First-principles data

BeZn4SSe4 [R3m] by HSE12s => unit cell volume (hexagonal axes, 30 atoms) 638.6 Å³, volume per atom 21.29 Å³
Cu3PtNi2 [P3m1] by EAM (force field) => unit cell volume 71.22 Å³, number of atoms in the cell 6, volume per atom 11.87 Å³
TiAg$_2$Cs$_2$S$_4$ [P4$_2$/mcm] by vdW-DF2 => unit cell volume (18 atoms) 553.3 Å³
Mn$_3$Ag$_2$O$_8$ [R-3m] by r2SCAN+U => unit cell volume (hexagonal axes, 39 atoms) 445.4 Å³
Ta5V [P2/m] by PBEsol => unit cell volume 102.0 Å³, number of formula units Z 1
Au$_2$SrGe$_2$ [I4/mmm] by r2SCAN => unit cell volume 214.5 Å³, number of formula units Z 2
SnPt$_2$AlSr [I-4m2] by optB88-vdW => unit cell volume (Z = 2) 220.1 Å³
C$_{17}$H$_{16}$AgClN$_2$ [P-1] by r2SCAN+rVV10 => unit cell volume 737.0 Å³, number of atoms in the cell 74
CdCaO$_2$ [P4/mmm] by r2SCAN => unit cell volume (Z = 1) 53.40 Å³
AlAg$_2$BSe$_4$ [I-4] by PBEsol => unit cell volume (Z = 2) 340.6 Å³
Sn$_5$GeSiC$_3$ [Cm] by HISS => unit cell volume (20 atoms) 392.2 Å³
MgCu$_2$SiS$_4$ [Pmn2$_1$] by r2SCANh => unit cell volume (16 atoms) 298.6 Å³